Simulation summary

Compound, Symmetry, Theory, Relative energy E_rel vs. the CsCl-type polymorph [meV/atom]
nickel monoaluminide (NiAl), C2/m, RPA@r2SCAN, 61.77